First-principles data

Crystal, Space group, Theory, Remark, Result
GdLa3AsP7, "Cc, No. 9", PBE+U, another spin order may be lower, magnetic moment 7.00 μB per formula unit
DyPtSn, "P-62m, No. 189", r2SCAN, 4f moments left out, magnetic moment 0.00 μB per formula unit
MoP4, C2/c, r2SCAN, -, total spin moment per formula unit 0.00 μB
Sr6BiSe4, "Cmcm, No. 63", r²SCAN+rVV10, -, magnetic moment 1.0 μB per formula unit
HfPtGa, P-62c, r2SCAN, -, net magnetic moment 0.00 μB per formula unit
Tl2UZr2Se6, C2/m, r²SCAN+rVV10, -, total magnetic moment per formula unit 3.68 μB
KMnScSe3, "Cmcm, No. 63", r²SCAN+rVV10, -, magnetic moment 0.00 μB per formula unit
CaIr3B2, "P6/mmm, No. 191", r2SCAN, -, total magnetic moment 0.00 μB per formula unit
HfRh2Au, "Fm-3m, No. 225", r2SCAN, -, magnetic moment per formula unit 0.00 μB
MoNiSi, "F-43m, No. 216", PBEsol, another spin order may be lower, magnetic moment 1.38 μB per formula unit
Cd2Fe3O8, C2, r2SCAN, -, net magnetic moment 0.00 μB per formula unit
Co5Rh, "Amm2, No. 38", r2SCAN, -, total spin moment 9.93 μB per formula unit
AgScS2, C2, r2SCAN, -, magnetic moment 0.00 μB per formula unit
cubic perovskite SrCoO3, Pm-3m, r2SCAN, -, magnetic moment 2.83 μB per formula unit
V2HfMoO8, Cmmm, HSE06, another spin order may be lower, total spin moment 4.00 μB/formula unit
BaSr2O3, P-3m1, r²SCAN+rVV10, -, total magnetic moment 0.00 μB/formula unit
B2 NiMn, Pm-3m, r²SCAN+rVV10, -, total spin moment 4.81 μB per formula unit
HgZn2S3, "Imm2, No. 44", HSE06, -, total magnetic moment 0.00 μB per formula unit
MnCoPd2Ni6, C2, BEEF-vdW, another spin order may be lower, net magnetic moment per formula unit 9.54 μB
Cu2MnTe2, "R-3m, No. 166", HSE06+D3, -, magnetic moment 0.00 μB per formula unit
Ca7Pd8SnTe8O48, "P-3, No. 147", r²SCANh, -, total spin moment 0.00 μB per formula unit
Zr2TiSi2, "P4/mbm, No. 127", r2SCAN, -, total spin moment 0.00 μB per formula unit
NpC6, P4/mmm, PBEsol, not the ground state, magnetic moment per formula unit 0.00 μB
CuZn3O4, "Cm, No. 8", PBE, another spin order may be lower, total magnetic moment 0.98 μB per formula unit